According to r2SCAN+D4, MgK2ZnH6 (space group Fm-3m) has a mean clamped-ion dielectric constant of 4.029, an isotropically averaged refractive index n(λ → ∞) of 2.007 and a birefringence Δn (n$_{e}$ − n$_{o}$) of 0.000.

At the DFT-PBEsol level, Al$_{5}$PAsSb$_{3}$ (space group Imm2) (remark: doubtful) shows a mean clamped-ion dielectric constant of 10.98 and an isotropically averaged refractive index n(λ → ∞) of 3.314.

According to DFT-PBEsol, LuZnPO (space group R$\bar{3}$m) (-1.6% uniaxial strain along [1-100]) (remark: doubtful) has a mean clamped-ion dielectric constant of 8.858 and an isotropically averaged refractive index n(λ → ∞) of 2.976.

According to DFT (r2SCAN), CdAlAsSe (space group R3m) has a mean clamped-ion dielectric constant of 7.460 and an isotropically averaged refractive index n(λ → ∞) of 2.731.

At the DFT (r2SCAN) level, LiBrF$_{4}$ (space group I$\bar{4}$) shows a mean clamped-ion dielectric constant of 2.287, an isotropically averaged refractive index n(λ → ∞) of 1.512 and a birefringence Δn (n$_{e}$ − n$_{o}$) of -0.270.

According to DFT (LDA), SrSb$_{2}$SnO$_{6}$ (space group R3) has a mean clamped-ion dielectric constant of 4.281, an isotropically averaged refractive index n(λ → ∞) of 2.069 and a birefringence Δn (n$_{e}$ − n$_{o}$) of -0.073.

According to AK13, BaSrTe$_{2}$ (space group R3m) has a mean clamped-ion dielectric constant of 4.744, an isotropically averaged refractive index n(λ → ∞) of 2.178 and a birefringence Δn (n$_{e}$ − n$_{o}$) of 0.094.

According to DFT-PBEsol, CsRbCaBrI$_{3}$ (space group Imm2) has a mean clamped-ion dielectric constant of 3.172 and an isotropically averaged refractive index n(λ → ∞) of 1.781.

At the DFT-PBEsol level, cotunnite-type CaCl2 (space group Pnma) shows a mean clamped-ion dielectric constant of 3.514 and an isotropically averaged refractive index n(λ → ∞) of 1.875. As measured, CaCl2 (Pnnm) has a refractive index of 1.52 (at 589 nm, 298 K).

At the DFT-PBEsol level, KLi$_{2}$Sb (space group R$\bar{3}$m) (remark: doubtful) shows a mean clamped-ion dielectric constant of 6.986 and an isotropically averaged refractive index n(λ → ∞) of 2.643.

At the DFT-PBEsol level, CsK$_{4}$CuO$_{2}$Se (space group P4/mmm) (remark: doubtful) shows a mean clamped-ion dielectric constant of 3.478 and an isotropically averaged refractive index n(λ → ∞) of 1.865.

At the AK13 level, As4OSSe4 (space group Cm, No. 8) shows a mean clamped-ion dielectric constant of 9.521 and an isotropically averaged refractive index n(λ → ∞) of 3.086.

According to DFT (r2SCAN), Rb$_{2}$TeS$_{2}$F$_{4}$ (space group C2/m) has a mean clamped-ion dielectric constant of 2.716 and an isotropically averaged refractive index n(λ → ∞) of 1.648.

According to DFT-PBEsol, BAsO4 (space group F-43m) (on the lattice of BNbO4) has a mean clamped-ion dielectric constant of 3.095, an isotropically averaged refractive index n(λ → ∞) of 1.759 and a birefringence Δn (n$_{e}$ − n$_{o}$) of 0.000. Experiment gives unstrained BAsO4 (tetragonal, I-4) a refractive index of 1.68 (at 589 nm).

According to DFT-PBEsol, CdIn2GeO6 (space group R3) (remark: doubtful) has a mean clamped-ion dielectric constant of 5.059 and an isotropically averaged refractive index n(λ → ∞) of 2.249.

According to DFT (LDA), SrSiAs$_{2}$ (space group I$\bar{4}$2d) (remark: doubtful) has a mean clamped-ion dielectric constant of 11.31 and an isotropically averaged refractive index n(λ → ∞) of 3.363.